DFT results

DFT (r2SCAN) gives RbNdP$_{4}$O$_{12}$ [#15] (remark: 4f levels left out) an E$_{hull}$ of 0.0 meV/atom and a crystal density of 3.59 g/cm3.